Computed values

YPd2Cu (I4/mmm) by DFT (r2SCAN) -> imaginary part of the dielectric constant due to interband transitions at 3 eV 15, imaginary part of the dielectric constant due to interband transitions at 5 eV 7.3
NaMnAs (P4/nmm), at 4.5 GPa by DFT (PBEsol) -> net spin moment 0.5 μB per atom